Task: estimate the r2SCAN meta-GGA result for AgSiBO4 in I-4, tetragonal.
Answer: magnitude of e²qQ/h at the B site 0.017 MHz, highest nuclear quadrupole resonance frequency of boron 0.009 MHz, zz component of the O electric-field-gradient tensor in its principal axis system 9.58 ×10²¹ V/m², quadrupole asymmetry parameter for oxygen 0.38, magnitude of e²qQ/h at the O site 5.93 MHz and highest nuclear quadrupole resonance frequency of oxygen 1.73 MHz

Q: What does r2SCAN+U+rVV10 give for TaVBr6 in P-31m, trigonal?
A: The energy above the convex hull is 39 meV/atom, the crystal density is 5.15 g/cc and the energy of formation including the spin-orbit interaction is -1.064 eV atom⁻¹.

Task: estimate the r2SCAN+U+rVV10 result for a (10-11)-oriented K2TiF6 surface in P-3m1, trigonal.
Answer: surface energy 0.3 J m⁻²

Q: What does r2SCAN+rVV10 give for Ca2IBr3 in P-3m1, trigonal?
A: The electron effective mass is 0.99 mₑ.

Task: estimate the RPBE result for Hf3Pd4As4 in Pm, monoclinic (remark: −0.15 eV on another face).
Answer: ΔE_H (RPBE) -0.599 eV

Q: What does r2SCAN+D3(BJ) give for LiMgPt3Si in R3m?
A: The heat of formation is -0.8 eV atom⁻¹.

Task: estimate the HSE06 + SOC result for Ca2Zn2P3 in C2/m, monoclinic.
Answer: thermopower S (undoped, best-conducting direction, 600 K) 23 μV/K, thermopower S (undoped, best-conducting direction, 900 K) 14 μV/K, 600 K undoped thermopower along the axis of second-highest σ 115 μV/K, 900 K undoped thermopower along the axis of second-highest σ 76 μV/K, Seebeck coefficient α without doping (third most conductive axis, T = 600 K) -352 μV/K and Seebeck coefficient α without doping (third most conductive axis, T = 900 K) -280 μV/K

Q: What does PBEsol+DMFT give for NbSe3S8 in C2, monoclinic?
A: The largest local d moment surviving at long times in the paramagnet is 0.441 μB, the maximum short-time (τ = 0) d-shell moment is 1.733 μB and the quasiparticle mass enhancement factor m*/mb is 1.238.

Q: What does RPA@r2SCAN give for Cr5Sn in Cmmm, orthorhombic?
A: The heat of formation is 0.1 eV atom⁻¹.

Q: What does r2SCAN+rVV10 give for LaAl2Ge2 in P-3m1, trigonal?
A: The net magnetic moment μ is 0.0 μB/atom.

Task: estimate the DFT (PBEsol) result for K2BrCl in P4/nmm, tetragonal (2:2 superlattice).
Answer: low-frequency dielectric constant 6

Task: estimate the phonons alone in r2SCAN, at 300 K result for YRuB2 in Pnma, orthorhombic.
Answer: r2SCAN electron mean free path at room temperature 1.2 nm

Q: What does r2SCAN meta-GGA give for TiCuSn in P63/mmc?
A: The magnitude of e²qQ/h at the Cu site is 3.19 MHz, the highest nuclear quadrupole resonance frequency of copper is 1.60 MHz, the zz component of the Sn electric-field-gradient tensor in its principal axis system is 10.7 ×10²¹ V/m² and the quadrupole asymmetry parameter for tin is 0.01.

Q: What does r2SCAN meta-GGA give for Sr2CaRh4Sb3 in P-4m2?
A: The magnitude of e²qQ/h at the Ca site is 3.03 MHz and the highest nuclear quadrupole resonance frequency of calcium is 0.650 MHz.

Q: What does r2SCAN+rVV10 with HSE06 band edges give for Fm-3m Tl2PtCl6(111) on R-3 CrGeTe3(0001)?
A: The valence band offset Ev(Tl2PtCl6) − Ev(CrGeTe3) is -2.13 eV.

Q: What does r2SCAN meta-GGA give for Sr3MgIn2 in P4/mmm, tetragonal?
A: The R at λ = 450 nm is 57 %, the R at λ = 550 nm is 62 %, the R at λ = 633 nm is 63 % and the R at λ = 650 nm is 62 %.

Q: What does DSH give for C7H4NiO2S7 in C2/c (at 2 GPa)?
A: The computed minimum vertical band gap is 0.980 eV.

Task: estimate the r2SCAN meta-GGA result for ZnBeS2 in Pmc21, orthorhombic.
Answer: elastic constant C44 42.0 GPa, elastic constant C55 40.7 GPa and elastic constant C66 45.9 GPa

Task: estimate the r2SCAN+rVV10 result for hafnium(0001) bonded to boron nitride (110) (zinc blende structure) (remark: this method failed its lab check).
Answer: interfacial cleavage energy 2.91 J m⁻², Wad (capped at 2γ_metal) 2.91 J m⁻² and Young's contact angle 70 °

Q: What does r2SCAN meta-GGA give for Pt3Cu2Ag in P-3m1, trigonal?
A: The Pt 5d orbital occupancy per atom is 9.1, the occupied Pt 5d band center relative to the Fermi level is -3.27 eV, the Cu 3d orbital occupancy per atom is 9.8, the occupied Cu 3d band center relative to the Fermi level is -2.27 eV, the Ag 4d orbital occupancy per atom is 9.9 and the occupied Ag 4d band center relative to the Fermi level is -4.67 eV.

Task: estimate the r2SCAN+rVV10 result for Y4AsTe2S in P2/m, monoclinic.
Answer: unscreened Drude plasma frequency ħω_p 3.38 eV, lowest unscreened intraband plasma energy over electric-field directions 2.40 eV, position of the lowest plasmon resonance 16.56 eV, solar absorptance at zero transmittance 55 %, daylight transmittance of a 10 nm film 54 % and energy width ΔE of the hyperbolic window 0.65 eV

Q: What does r2SCAN meta-GGA give for AlMo4S8 in R3m, rhombohedral?
A: The K0 is 98 GPa.

Q: What does r2SCAN meta-GGA give for Mg2HfV in P4/nmm, tetragonal?
A: The V/N is 20 Å3/atom.

Q: What does HSE06 hybrid DFT give for TiIr2In in I4/mmm, tetragonal?
A: The computed bandgap energy is 0.0 eV.